With MACE-MPA-0 (machine-learned potential), we obtain for CoPd (#166) a cell volume (hexagonal axes, 6 atoms) of 80.74 Å³. Calculations on Au2In2PdSb (R3m) with PBEsol yield a cell volume (hexagonal axes, Z = 3) of 397.9 Å³. With r2SCAN, we obtain for Fe$_6$AlGe (#123) a cell volume (8 atoms) of 91.76 Å³. With r2SCAN+rVV10, we obtain for SrGa$_2$O(BO$_3$)$_2$ (#167) a cell volume (hexagonal axes, Z = 6) of 1046 Å³ and a volume per atom of 14.53 Å³.